## Ti5SSe8Te (P3m1)
LDA results
D(E) averaged from about 0.4 eV below to about 0.4 eV above EF: 0.424 states/eV per atom

## ZnCa₄O₅ (I4), under biaxial strain of +0.5% in the (001) plane
rigid-ion Morse (force field) results
mean atomic volume: 13 Å³/atom

## SbAs₇O₁₂ (P1)
DD-r2SCANH results
calculated Eg: 4.5 eV

## Pd4In (C2/m)
r2SCAN results
ρλ figure of merit along the worst transport axis: 19.2 ×10⁻¹⁶ Ω m²

## orthorhombic ZnAs, substitutional tin impurity at the arsenic site, at the chemical potential limit most favorable to the defect
r2SCAN with HSE06 band edges results
defect formation energy with EF halfway between the VBM and CBM: 1.10 eV

## ordered Sn₀.₅Ge₀.₅InP₂ (Fmm2), neutral phosphorus vacancy (site 1 of 2), 32-atom supercell
HSE06 results
D(E) averaged from about 0.4 eV below to about 0.4 eV above EF: 0.113 states/eV per atom

## Ir₃MgLa₂Ge₄ (P4̄m2)
r2SCAN results
formation energy: -0.8 eV/atom

## Ba3AsBr3 (Pm-3m)
r2SCAN results
frequency of the lowest Γ-point optical mode (negative values denote imaginary frequencies): 27.85 cm-1
refractive index difference ne − no: 0.000

## PbRb₂F₂I₄ (I4/mmm), in the Cs₂PbF₂I₄ lattice
PBEsol results
remark: doubtful: the gap is so narrow that the bands may be inverted
electron effective mass: 0.34 m0

## BaAl3 (Cmcm), (110) surface
r2SCAN results
surface energy γ: 0.7 J/m2

## VScO₄(001) surface (Cmcm), top layer a half layer of Sc, then O, from the bulk band edges
r2SCAN results
valence band maximum below the vacuum level: 6.9 eV

## InGaTe3 (P1), neutral Te vacancy (next to 2 Ga and 1 In), 30-atom cell, from the pure elements
r2SCAN+D4 results
formation energy E_f: 2.4 eV